In3AuP4 in Pmmm
functional: RPBE
unit cell volume (Z = 1): 181.5 Å³
volume per atom: 22.69 Å³